Calculated properties

Y3Mg3PdAg2 (P-62m)
functional: DFT-r2SCAN
shear modulus G: 17.9 GPa
Young's modulus E: 49.2 GPa
Poisson's ratio: 0.37
calculated density: 5.32 g/cm3
bulk modulus (K): 65.5 GPa
universal anisotropy index A^U: 0.99

Sr3Ca3Ru4O14 (P1)
functional: DFT-r2SCAN
shear modulus G: 65.5 GPa
Young's modulus E: 173 GPa
Poisson's ratio: 0.32
calculated density: 5.55 g/cm3
bulk modulus (K): 161 GPa
universal anisotropy index A^U: 0.42